* InNi₂Th₂ (space group Cmmm, no. 65): r²SCAN net magnetic moment 0.00 μB/formula unit
* Pu₃MgRb₂O₁₂ (space group P1̄, no. 2): r2SCAN+U net magnetic moment 2.00 μB/formula unit
* GdI3O9 (space group P21/c): revPBE0 net moment 7.00 μB/formula unit
* NaMgMoF6 (space group P42nm): r2SCAN+U (remark: the magnetic order is undecided) magnetic moment 3.00 μB per formula unit
* CrLuO₃ (space group Pnma, no. 62): AM05 (remark: not the ground state) total magnetic moment per formula unit 3.0 μB
* GdH₃ (space group P6₃/mmc, no. 194): r²SCAN (remark: other calculations of this phase find no net moment) total spin moment 7.0 μB per formula unit
* GdLi₂KN₂ (space group P3̄m1, no. 164): r²SCAN total magnetic moment per formula unit 7.00 μB
* ZnCu₂O₄ (space group Fd3̄m, no. 227): HSE06 total moment μ_tot 4.00 μB per formula unit